Within r2SCAN+rVV10 with HSE06 band edges, Sn on Hf's site in HfSnS3 (space group Pnma) is found to have an emission FWHM at 300 K for hole capture in charge state -1 of 0.37 eV.

Within r2SCAN with HSE06 band edges, the K<sub>Zr</sub> defect in ferroelectric orthorhombic ZrO<sub>2</sub> is found to have a PL FWHM (300 K, electron capture, initial charge -2) of 0.76 eV.

Within r2SCAN with HSE06 band edges, the Ga<sub>P</sub> defect in Sr<sub>3</sub>Ga<sub>2</sub>P<sub>4</sub> (space group C2/c) (Wyckoff site 8f, x = 0.12, y = 0.32, z = 0.02) is found to have a PL FWHM (300 K, electron capture, initial charge 0) of 0.33 eV.

Within r2SCAN with HSE06 band edges, the Va<sub>Ti</sub> defect in SrTiO<sub>3</sub> (space group Imma) (remark: further charges may be stable; By its imaginary polar vibration the perfect crystal would distort at 0 K, and these numbers are for the undistorted form) is found to have a PL FWHM (300 K, electron capture, initial charge +1) of 0.78 eV.